Calculated properties

We ran r2SCAN meta-GGA on cubic NiRuP (space group F-43m) and found that its elastic constant (C11) is 444 GPa, its elastic constant (C12) is 138 GPa and its elastic constant (C44) is 76.0 GPa.
We ran r2SCAN+rVV10 shifted to the HSE06 gap on tetragonal Na2BaOTe (space group P4/mmm) and found that its theoretical onset above band gap is 0.61 eV, its onset of direct absorption at 10 per μm is 3.91 eV, its direct absorption at 589 nm is 0.00 per μm and its efficiency of an ideal solar cell 0.5 μm thick by direct absorption is 2.6 %.
We ran r2SCAN with HSE06 band edges on Mg on Ge's site in MgGeAs2 (space group I-42d) (in the growth that favours it most) (remark: further charges may be stable) and found that its formation energy with Fermi level at valence band top (charge -1) is 2.32 eV and its formation energy with Fermi level at valence band top (charge -2) is 2.81 eV.
When NiAs-type aluminium phosphide (space group P63/mmc) (at 300 kelvin) is calculated with r2SCAN meta-GGA, the frequency below which heat is carried in 100 nm grains (50%) is 175 cm-1 and the frequency below which heat is carried in 100 nm grains (90%) is 288 cm-1.
We ran r2SCAN meta-GGA on the 193Ir Mössbauer spectrum of tetragonal CrRh2Ir (space group P4/mmm) and found that its isomer shift against Ir metal (Ir) is 0.98 mm/s.
When cubic Mg4TeSe3 (space group Pm-3m) is calculated with HSE06 hybrid DFT (remark: doubtful: it includes the strain energy of another functional's geometry), the energy of mixing from MgSe and MgTe in the Fm-3m structure is 44.84 meV/atom.
When LaYSb (space group P4/nmm) is calculated with r2SCAN+rVV10, the reflectance (450 nm) is 35 %, the reflectance (550 nm) is 36 %, the reflectance (633 nm) is 39 % and the reflectance (650 nm) is 39 %.
We ran HSE06+SOC on conduction-band electrons in trigonal Sr3MgSb2O9 (space group P-3m1) and found that its Seebeck coefficient at 300 K (doping 1e+18 per cm³) is -339 μV/K, its Seebeck coefficient at 300 K (doping 1e+19 per cm³) is -156 μV/K and its Seebeck coefficient at 300 K (doping 1e+20 per cm³) is -43 μV/K.
When triclinic C8H6N2O2 (space group P-1) is calculated with r2SCAN+rVV10, the elastic constant (C24) is -3.0 GPa, the elastic constant (C25) is -4.4 GPa, the elastic constant (C26) is -8.0 GPa, the elastic constant (C34) is -4.9 GPa, the elastic constant (C35) is -6.2 GPa and the elastic constant (C36) is -3.1 GPa.
When p-type conduction in monoclinic CuCdGaS3 (space group Cm) is calculated with r2SCAN+SOC (remark: The undoped crystal's own electrons and holes change the coefficient by 10 μV/K or more up to 10¹⁸ per cm³ at 600 K and up to 10¹⁹ at 900 K, and the second set's often at heavier doping and lower temperature too. Those values, of which some even have their sign reversed, hang on the gap, and on giving electrons and holes the same relaxation time. r2SCAN usually makes a gap too narrow. HSE06 gives these bands a gap of 1.42 eV), the Seebeck coefficient at 600 K (doping 1e+18 per cm³) is 512 μV/K, the Seebeck coefficient at 600 K (doping 1e+19 per cm³) is 454 μV/K, the Seebeck coefficient at 600 K (doping 1e+20 per cm³) is 259 μV/K and the Seebeck coefficient at 600 K (doping 1e+21 per cm³) is 81 μV/K.
When tetragonal LaIrSbO (space group P4/nmm) is calculated with r2SCAN meta-GGA, the states at the Fermi level per eV per atom of its element (La 5d) is 0.17, the states at the Fermi level per eV per atom of its element (La 4f) is 0.088, the states at the Fermi level per eV per atom of its element (Ir 5d) is 0.38, the states at the Fermi level per eV per atom of its element (Sb 5s) is 0.007, the states at the Fermi level per eV per atom of its element (Sb 5p) is 0.36 and the states at the Fermi level per eV per atom of its element (O 2p) is 0.039.
We ran r2SCAN+U on ferropseudobrookite (iron dititanate) (at 600 kelvin) and found that its median free path (heat carriers) is 17 nm, its median speed (heat carriers) is 3.7 km/s and its median lifetime (heat carriers) is 4.2 ps.